First-principles data

Sc2MgZr [P4/mmm, No. 123] by r²SCAN → cell volume V (Z = 1) 95.20 Å³
TbMgCu [P-62m, No. 189] by PBE → cell volume V 194.4 Å³, number of formula units Z 3
VMn2 [I4/mmm, No. 139] by vdW-DF-cx → cell volume V 67.44 Å³, number of formula units Z 2
TlHg3 [Pm-3m, No. 221] by r²SCAN → cell volume V (Z = 1) 110.1 Å³
Mg2Ni3Ge [R-3m] by r2SCAN+rVV10 → cell volume V (hexagonal axes, 18 atoms) 239.4 Å³
NaLiCO3 [C2/m, No. 12] by MACE-MPA-0+D3(BJ) (machine-learned potential) → cell volume V (24 atoms) 260.0 Å³
Y4HfRh5 [P4/mmm] by r²SCAN → cell volume V (10 atoms) 193.9 Å³
Sc3MgSi [P4/nmm, No. 129] by r²SCAN → cell volume V 226.3 Å³, number of atoms in the cell 10
Hf5Cr [Cmmm, No. 65] by r²SCAN → cell volume V 243.6 Å³, number of formula units Z 2, volume per atom 20.30 Å³
CeAuPb [P6_3/mmc, No. 194] by r²SCAN → cell volume V (6 atoms) 160.2 Å³, volume per atom 26.70 Å³
Fe2AlMoO6 [R3, No. 146] by r2SCAN+U → cell volume V (hexagonal axes) 305.7 Å³, number of atoms in the cell 30
α-CF4 [C2/c] by HSE06+D3 → cell volume V 268.8 Å³, number of atoms in the cell 20
Y4CoSn8 [Pmm2] by r²SCAN → cell volume V 324.6 Å³, number of formula units Z 1, volume per atom 24.97 Å³
In2Ga2SiO8 [C2/m, No. 12] by PBE → cell volume V (Z = 2) 329.8 Å³
Zn6Se3TeS2 [P2, No. 3] by PET-OMat-S (machine-learned potential) → cell volume V 252.7 Å³, number of atoms in the cell 12
LuCuSi [P-6m2, No. 187] by r²SCAN → cell volume V (Z = 1) 51.93 Å³
YSc2Si4 [Immm, No. 71] by r²SCAN → cell volume V (14 atoms) 257.9 Å³
La2Rh4NiPtB2 [I4/mmm, No. 139] by SevenNet-l3i5 (machine-learned potential) → cell volume V (20 atoms) 312.4 Å³, volume per atom 15.62 Å³
Sn3SbTe2 [Immm, No. 71] by r2SCAN+rVV10 → cell volume V 363.2 Å³, number of formula units Z 2, volume per atom 30.27 Å³
KAlH2F2 [P4/mbm, No. 127] by r2SCAN+rVV10 → cell volume V (Z = 2) 147.7 Å³
La3Pt4Zn4 [Immm] by PBEsol → cell volume V (Z = 2) 434.3 Å³
VWB2 [Amm2, No. 38] by r²SCAN → cell volume V (Z = 2) 77.28 Å³
TbRh3Be2 [P6/mmm] by r²SCAN → cell volume V 84.18 Å³, number of atoms in the cell 6, volume per atom 14.03 Å³
Cu2SnBi [P-6m2, No. 187] by PBE → cell volume V 83.09 Å³, number of atoms in the cell 4
β-CsCl by PBEsol → cell volume V (Z = 4) 328.6 Å³
Cs [P6_3/mmc, No. 194] by r²SCAN → cell volume V 247.6 Å³, number of atoms in the cell 2
TlTe2 [P-3m1, No. 164] by optB86b-vdW → cell volume V 95.40 Å³, number of formula units Z 1, volume per atom 31.80 Å³
Th5GeS4 [Immm] by r²SCAN → cell volume V (20 atoms) 488.8 Å³, volume per atom 24.44 Å³
Al2NP [R3m, No. 160] by PBE+D3(BJ) → cell volume V (hexagonal axes, Z = 3) 178.2 Å³
ordered Ga0.5Al0.5N [Pmn2_1, No. 31] by MACE-MPA-0 (machine-learned potential) → cell volume V 89.46 Å³, number of atoms in the cell 8, volume per atom 11.18 Å³
ZrO2 [Pca21] by rigid-ion Morse (force field) → cell volume V (12 atoms) 137.0 Å³
ZrS2 [R-3m, No. 166] by r2SCAN+D3(BJ) → cell volume V (hexagonal axes) 209.5 Å³, number of formula units Z 3, volume per atom 23.27 Å³